{"formula": "body-centered cubic Au", "xc": "MACE-MPA-0 (machine-learned potential)", "volume of the conventional unit cell (2 atoms) [Å³]": 36.42}